Computed values

When trigonal In3Ag2Co2Sb3 (space group P3m1, No. 156) (P = 2 GPa) is calculated with PBEsol+DMFT, the long-time d-shell moment in the paramagnet (maximum over sites) is 0.163 μ_B, the maximum instantaneous local moment of a d shell is 1.353 μ_B and the quasi-particle mass in units of the bare band mass is 1.218.

When hexagonal Ni3In2Bi (space group P6/mmm, No. 191) is calculated with PBEsol+DMFT, the long-time d-shell moment in the paramagnet (maximum over sites) is 0.073 μ_B, the maximum instantaneous local moment of a d shell is 0.965 μ_B and the quasi-particle mass in units of the bare band mass is 1.284.

We ran PBEsol+DMFT on a (0001)-oriented film of Pd3Ni (t ≈ 9 Å, outermost Pd atoms replaced with Pt) and found that its long-time d-shell moment in the paramagnet (maximum over sites) is 0.844 μ_B and its maximum instantaneous local moment of a d shell is 1.095 μ_B.

When cubic Ru2GeSi (space group Fm-3m, No. 225) is calculated with PBEsol+DMFT, the long-time d-shell moment in the paramagnet (maximum over sites) is 0.029 μ_B, the maximum instantaneous local moment of a d shell is 1.423 μ_B and the quasi-particle mass in units of the bare band mass is 1.069.

When monoclinic Co2Pt2Ni3 (space group C2/m, No. 12) (+2.4% [010] uniaxial strain) is calculated with PBEsol+DMFT, the long-time d-shell moment in the paramagnet (maximum over sites) is 1.216 μ_B, the maximum instantaneous local moment of a d shell is 1.762 μ_B and the quasi-particle mass in units of the bare band mass is 2.453.

When Lu2CrAuC (space group P4/mmm) (at 4 GPa) is calculated with PBEsol+DMFT, the long-time d-shell moment in the paramagnet (maximum over sites) is 2.297 μ_B and the maximum instantaneous local moment of a d shell is 2.822 μ_B.

We ran PBEsol+DMFT on monoclinic Ti3N2O (space group C2/m, No. 12) and found that its long-time d-shell moment in the paramagnet (maximum over sites) is 0.119 μ_B, its maximum instantaneous local moment of a d shell is 1.465 μ_B and its quasi-particle mass in units of the bare band mass is 1.233.

When tetragonal CrCo4Ga3 (space group P4/mmm, No. 123) (P = 4 GPa) is calculated with PBEsol+DMFT, the long-time d-shell moment in the paramagnet (maximum over sites) is 1.759 μ_B and the maximum instantaneous local moment of a d shell is 2.567 μ_B.

We ran PBEsol+DMFT on substitutional Ag on the Ni site (site 1 of 2) in rhombohedral CaNi4O8 (space group R-3m, No. 166) (on 1 of 8 sublattice sites) and found that its long-time d-shell moment in the paramagnet (maximum over sites) is 1.728 μ_B and its maximum instantaneous local moment of a d shell is 1.812 μ_B.

We ran PBEsol+DMFT on tetragonal Ca2RuZnO6 (space group I4/m, No. 87) (at the lattice parameters of Sr2RuZnO6) and found that its long-time d-shell moment in the paramagnet (maximum over sites) is 1.509 μ_B and its maximum instantaneous local moment of a d shell is 2.136 μ_B.

When substitutional W on the Ti site in Ruddlesden–Popper Sr3Ti2O7 (on 1 of 4 sublattice sites) is calculated with PBEsol+DMFT, the long-time d-shell moment in the paramagnet (maximum over sites) is 0.161 μ_B and the maximum instantaneous local moment of a d shell is 1.275 μ_B.

When cubic Co7In (space group Fm-3m, No. 225) (at the lattice parameters of Rh7In) is calculated with PBEsol+DMFT, the long-time d-shell moment in the paramagnet (maximum over sites) is 1.847 μ_B and the maximum instantaneous local moment of a d shell is 1.983 μ_B.

When monoclinic HfZr2VN4 (space group Cm, No. 8) (+1.5% strain along [100], no Poisson relaxation) is calculated with PBEsol+DMFT, the long-time d-shell moment in the paramagnet (maximum over sites) is 2.076 μ_B and the maximum instantaneous local moment of a d shell is 2.503 μ_B.

We ran PBEsol+DMFT on cubic Ti6ZnGa (space group Pm-3, No. 200) and found that its long-time d-shell moment in the paramagnet (maximum over sites) is 0.180 μ_B, its maximum instantaneous local moment of a d shell is 1.681 μ_B and its quasi-particle mass in units of the bare band mass is 1.231.

We ran PBEsol+DMFT on a neutral Ni self-interstitial in tetragonal SrNi6P2 (space group P4/mmm, No. 123) (periodic cell with 36 atoms) and found that its long-time d-shell moment in the paramagnet (maximum over sites) is 0.441 μ_B and its maximum instantaneous local moment of a d shell is 1.042 μ_B.

When tetragonal FeRu5Si4 (space group P4/mmm, No. 123) is calculated with PBEsol+DMFT (remark: not the ground state), the long-time d-shell moment in the paramagnet (maximum over sites) is 2.642 μ_B and the maximum instantaneous local moment of a d shell is 2.857 μ_B.